We ran r²SCAN+rVV10 on MnSbSe<sub>3</sub> [Pnma, no. 62] and found that its bulk elastic modulus is 39 GPa.

When Cd<sub>3</sub>Cs<sub>2</sub>Te<sub>4</sub> [Ibam, no. 72] is calculated with r²SCAN+rVV10, the bulk elastic modulus is 20 GPa.

We ran r2SCAN on CuCoGeS4 [Imma] and found that its bulk elastic modulus is 107 GPa.

We ran RPA on B2 nitinol [Pm-3m, no. 221] (r2SCAN-optimized structure) and found that its bulk elastic modulus is 161 GPa. In experiments on TiNi (Pm-3m), the bulk modulus is 140 GPa (B2).

When HfMg<sub>14</sub>Sn [Amm2, no. 38] is calculated with r2SCAN, the bulk elastic modulus is 46 GPa.

We ran PBEsol on F<sub>5</sub>GaRb<sub>2</sub> [P4/mmm, no. 123] and found that its bulk elastic modulus is 25 GPa.

We ran HSE03 on AlGaPt<sub>2</sub>Sr [I-4m2, no. 119] and found that its bulk elastic modulus is 94 GPa.

When AsGe<sub>2</sub>Mg<sub>2</sub>P<sub>3</sub> [C2, no. 5] is calculated with HISS, the bulk elastic modulus is 74 GPa.

When Ir<sub>2</sub>MgMo [P4/mmm, no. 123] is calculated with r2SCAN, the bulk elastic modulus is 208 GPa.

When Na<sub>3</sub>VO<sub>4</sub>·3H<sub>2</sub>O [R3, no. 146] is calculated with r2SCAN, the bulk elastic modulus is 47 GPa.

We ran HSE06 on Al<sub>5</sub>CuY [P4/mmm, no. 123] and found that its bulk elastic modulus is 83 GPa.

We ran HSEsol on cubic lead fluoride and found that its bulk elastic modulus is 80 GPa. Measurements on PbF2 (Fm-3m) find a bulk modulus of 61.07 GPa (fluorite, 300 K, adiabatic, from single-crystal elastic constants, ultrasonic pulse).

When AgCu<sub>2</sub>W [P4/mmm, no. 123] is calculated with PBEsol, the bulk elastic modulus is 184 GPa.

We ran r²SCAN+rVV10 on MnSe<sub>6</sub>Ti<sub>2</sub> [C2/m, no. 12] and found that its bulk elastic modulus is 34 GPa.

We ran r²SCAN+rVV10 on TiSe3 [P21/m] and found that its bulk elastic modulus is 39 GPa.

We ran r²SCAN+rVV10 on La3Au3Bi4 [I-43d] and found that its bulk elastic modulus is 74 GPa.

We ran r2SCAN on Ca2HgO2Br2 [C2/m] and found that its bulk elastic modulus is 47 GPa.

When Ge<sub>2</sub>Ti<sub>3</sub> [P4/mbm, no. 127] is calculated with r2SCAN, the bulk elastic modulus is 138 GPa.

When MnPt<sub>9</sub>Ti<sub>2</sub> [P4/mmm, no. 123] is calculated with r2SCAN, the bulk elastic modulus is 244 GPa.

We ran r2SCAN on Ca<sub>2</sub>GePd<sub>3</sub> [R-3m, no. 166] and found that its bulk elastic modulus is 99 GPa.

When C<sub>7</sub>H<sub>6</sub>N<sub>2</sub> [P2<sub>1</sub>, no. 4] is calculated with r²SCAN+rVV10, the bulk elastic modulus is 13 GPa.

When S<sub>2</sub>SnSr [P4/mmm, no. 123] is calculated with r²SCAN+rVV10, the bulk elastic modulus is 58 GPa.

We ran r2SCAN on Ru2O5 [Cmmm] and found that its bulk elastic modulus is 202 GPa.

We ran HSE06 on IrNi7 [Fm-3m] and found that its bulk elastic modulus is 174 GPa.